RuIr2Co2 (space group P-3m1), spins 120° spiral
functional: LDA
magnetic moment: 0.00 μ_B/atom

TiAg₂SSe₂ (space group Cmc2₁)
functional: HSE06
theoretical E_gap: 1.18 eV

PdPtMgSi (space group Pmmm), in the MgPtPdGe lattice
functional: HSE06
average DOS within approximately ±0.2 eV of the Fermi level: 0.338 states/eV per atom
mean Fermi velocity ⟨v_F⟩: 8.444 10⁵ m/s

SnPd₂Pt (space group P4/mmm)
functional: PET-MAD-S 1.6 (machine-learned potential)
formation energy per atom: -0.48 eV/atom

Pd₄SbTe (space group Cmc2₁)
functional: r²SCAN
Bader partial charge averaged over Pd sites: -0.19 e
Bader partial charge averaged over Sb sites: 0.62 e
Bader partial charge averaged over Te sites: 0.14 e

NpK₂SbO₆ (space group Fm-3m)
functional: r²SCAN
magnetisation μ_0M: 0.17 T

NiCrP₂O₈ (space group P1)
functional: r2SCAN+U shifted to the HSE06 gap
theoretical optical absorption onset relative to E_g: 0.03 eV
direct optical absorption onset E_onset at 10 μm⁻¹: 1.17 eV
direct optical absorption coefficient α at λ = 589 nm: 16 per μm
photovoltaic efficiency limit of a 0.5 μm film from direct optical transitions: 30.0 %

iodine trichloride (ICl₃) (space group P-1)
functional: r2SCAN+rVV10
EFG V_zz (I): -176 ×10²¹ V/m²
EFG asymmetry parameter η at the I site: 0.06
magnitude of C_Q(I): 2931 MHz
maximum iodine nuclear quadrupole resonance (NQR) frequency: 879 MHz

LaBa₂SbO₆ (space group R-3)
functional: HSE06
high-frequency relative permittivity: 3.84
n: 1.96
birefringence: 0.018
electronic zero-frequency reflectivity R(0): 0.105
electronic polarizability: 18.7 Å³ per formula unit

PrScO₃(100) [Pnma] grown on SrCN₂(01-12) [R-3m]
functional: r2SCAN+rVV10
interfacial work of separation: 1.21 J/m²
shortest nearest-neighbor distance across the interface: 2.42 Å
interface dipole potential: 0.600 eV

Ca₂Sb₂O₅ (space group Pnma)
functional: HSE06
theoretical direct band gap: 2.96 eV
theoretical band gap with SOC: 2.69 eV
theoretical min. direct gap (incl. SOC): 2.96 eV

CuAuY (space group I4mm)
functional: HSE06
V/N: 19.6 Å^3/atom

PtCu₂Ho₂Ba₃O₁₀ (space group C2/m), temperature: 300 K
functional: r²SCAN
phonon thermal conductivity along the a axis: 3.7 W/m-K
κ_L,b: 4.2 W/m-K
c-axis phonon thermal conductivity k_ph: 3.9 W/m-K

ordered AlSb₀.₅P₀.₅ (space group I-42d), temperature: 300, mass of: P, mass: 121.8
functional: Boltzmann equation in the hybrid HSE06, with P's mass set to 121.8
average lattice thermal conductivity at 300 K from the Boltzmann transport equation (HSE06, mass of one element changed): 59.93 W/m-K
κ_L along the highest-κ_L direction with one element's mass modified (BTE, HSE06, 300 K): 62.36 W/m-K
lowest directional κ_L at 300 K from the HSE06 phonon Boltzmann transport equation with one element's mass modified: 55.07 W/m-K
ratio of maximum to minimum directional lattice thermal conductivity at 300 K from the Boltzmann transport equation with HSE06 and a modified atomic mass for one element: 1.13
directionally averaged lattice thermal conductivity of the isotopically pure crystal at 300 K from the Boltzmann transport equation using HSE06, with an altered atomic mass for one element: 62.02 W/m-K
HSE06-BTE average phonon linewidth normalized by frequency at 300 K with mass substitution on one element: 0.19 %

SnAg₂Se₃ (space group Imm2)
functional: r2SCAN+rVV10
solar absorptance of an opaque sample: 73 %
T_vis of a 10 nm film: 60 %
spectral width of the hyperbolic regime: 0.00 eV
average interband ε₂ between 800 and 2500 nm: 4.7

VCu₃Te₃Se (space group R3m)
functional: r²SCAN
maximum thickness-shear electromechanical coupling coefficient k²: 1.2 %
largest effective e_31 of a substrate-clamped film: 0.19 C m⁻²
max. energy harvesting FoM: 0.39 GPa